Computed values

At the DFT-r2SCAN level, Ti6ZnIn [P4/mmm] shows an In NQCC (absolute value) of 7.90 MHz and a maximum indium nuclear quadrupole resonance (NQR) frequency of 1.32 MHz.

At the MACE-MPA-0 (machine-learned potential) level, KInO2 [P63/mmc] shows a frequency of the lowest Γ-point optical mode (negative values denote imaginary frequencies) of 47.80 cm-1.

At the r²SCAN with HSE06 band edges level, Ni on Zn's site in HgZnS2 [Pmn21] (remark: further charges may be stable) shows a PL band width W(300 K) for electron capture by the +1 state of 0.28 eV.

According to r²SCAN+U, Rb3Cu2O5 [Cmcm] (remark: the magnetic order is undecided) has a magnetization M of 0.10 μ_B/atom.

According to HSE06+SOC, a Mg0.5625Zn0.4375Se/MgSe0.625S0.375 heterostructure, coherently strained to (001)-oriented InP has a barrier height for electrons going from Mg0.5625Zn0.4375Se to MgSe0.625S0.375 of 0.293 eV, a barrier height for holes going from Mg0.5625Zn0.4375Se to MgSe0.625S0.375 of 0.550 eV, a computed energy gap of Mg0.5625Zn0.4375Se of 2.843 eV and a computed energy gap of MgSe0.625S0.375 of 3.686 eV.

According to DFT-r2SCAN, Sc2RuIrGa4 [Amm2] has a crystallographic density D_x of 8.26 g/cm³.

According to DFT-r2SCAN, Y2Rh4Sn3 [Cmce] has an unscreened free-electron (Drude) plasma energy of 2.95 eV, a smallest principal value of unscreened ħω_p of 2.44 eV, a lowest plasmon energy of 13.98 eV, a plasmonic quality factor −ε_1/ε_2 at 633 nm of 0.01, a solar absorptivity of the opaque material of 43 % and a visible light transmittance of a 10 nm film of 26 %.

At the DFT-r2SCAN level, CeYCu2O2Te2 [P4mm] shows a minimum Y–O interatomic distance of 2.27 Å, a minimum Ce–O interatomic distance of 2.37 Å and a minimum Cu–Te interatomic distance of 2.64 Å.

At the DFT-r2SCAN level, LaMgPd2Ge2 [P-3m1] shows an absorption cross section per unit volume of a small sphere in water from 400 to 700 nm of 24 μm²/μm³ and an absorption cross section per unit volume of a small sphere in water from 700 to 1350 nm of 7.9 μm²/μm³.

At the DFT-r2SCAN level, CoCr4Te8 [P-3m1] shows an enthalpy of formation of -0.35 eV/atom.

According to BLYP, a gallium-for-zinc substitution (GaZn) (site 2 of 4) in Hg3Zn4Te7 [P1] (1-in-8 replacement) (remark: doubtful: it includes the strain energy of another functional's geometry) has a substitution energy E_sub of 0.46 eV.

According to DFT-r2SCAN, BaAgAuZn2 [Imm2] has a DOS at the Fermi level of 0.45 per eV per atom.

According to DFT-r2SCAN, MgCd2Zn2O5 [P1] (-2% biaxial strain in the (001) plane) has an average volume per atom of 13.3 Å³ per atom.

At the DFT-r2SCAN level, Ba5ScTi4O15 [Cm] shows a Ba 5d partial density of states at the Fermi level per eV per Ba atom of 0.024, a Sc 3d partial density of states at the Fermi level per eV per Sc atom of 0.015, a Ti 3d partial density of states at the Fermi level per eV per Ti atom of 0.007 and an O 2p partial density of states at the Fermi level per eV per O atom of 0.44.

At the HSE06+SOC level, electrons in Ba2As6O11 [P1] shows a S (900 K, doping 1e+18 cm⁻³) of -754 uV/K, a S (900 K, doping 1e+19 cm⁻³) of -556 uV/K, a S (900 K, doping 1e+20 cm⁻³) of -357 uV/K and a S (900 K, doping 1e+21 cm⁻³) of -155 uV/K.

According to r²SCAN+D4, a sheet of BiSbSeTe2 [R-3m] (1 layer) has a computed energy band gap of 0.96 eV.